Simulation summary

| compound | space group | functional | Fermi-level density of states [per eV per atom] |
|---|---|---|---|
| F₈Fr₃Po | I4̄2m, No. 121 | r²SCAN | 0.038 |
| ErGaPd | Pnma, No. 62 | r²SCAN | 0.52 |
| Cu₂Ga₃Zr | Cmmm, No. 65 | r²SCAN | 0.32 |
| Pt₂Y₆Zn | Immm, No. 71 | r²SCAN | 0.94 |
| Ta4CoZn | P4/mcc | r²SCAN | 0.81 |
| Ge₃La₃Rh₂ | Cmcm, No. 63 | r²SCAN | 0.61 |
| ORuZr₃ | Cmcm, No. 63 | r²SCAN | 0.49 |
| Al₅LaRu | P4/mmm, No. 123 | r²SCAN | 0.33 |
| AlGa₁₂Zn₆ | R3̄, No. 148 | r²SCAN | 0.32 |
| Y2Rh5GeB2 | P4/mbm | r²SCAN | 0.19 |
| Cu₂IrZn | P4/mmm, No. 123 | r²SCAN | 0.47 |
| DyIr3B2 | P6/mmm | r²SCAN | 0.28 |
| Ge₅La₁₂Mg | Immm, No. 71 | r²SCAN | 0.86 |
| CoPt₂V | P4/mmm, No. 123 | r²SCAN | 0.69 |
| S₄Sr₂V | Pnma, No. 62 | r²SCAN | 0.25 |
| La5Sn2 | C2/c | r²SCAN | 1.00 |
| Mg₃Pt₁₂Sn | P4/mmm, No. 123 | r²SCAN | 0.79 |
| Ba₂Mg₃Sr | P4/mmm, No. 123 | r²SCAN | 0.75 |
| Fe6NiIr | P4/mmm | r²SCAN | 0.41 |
| Ni₁₂Si₇Y₂ | P6̄, No. 174 | r²SCAN | 0.41 |
| CuRh₅Si₂Y₂ | P4/mbm, No. 127 | r²SCAN | 0.36 |
| CrK₂LiSe₄ | Fddd, No. 70 | r²SCAN+rVV10 | 0.28 |
| CoLaZr | P4/nmm, No. 129 | r²SCAN | 0.91 |
| Ag₃Ba₄Pd | Pmm2, No. 25 | r²SCAN | 0.72 |
| Ta2Pd9Ag | P4/mmm | r²SCAN | 0.21 |
| AuMg₇ | Fm3̄m, No. 225 | r²SCAN | 0.45 |
| Fe₉La₂Y | R3̄m, No. 166 | r²SCAN | 0.75 |
| Ni8Al2Sn | C2/m | r²SCAN | 0.76 |
| YFeCo | Imma | r²SCAN | 0.51 |
| Y3RhAg2In3 | P-62m | r²SCAN | 0.64 |
| LaCu3Zn2 | Cmcm | r²SCAN | 0.37 |
| AgCrS₄Tl₂ | C2/c, No. 15 | r²SCAN+rVV10 | 0.25 |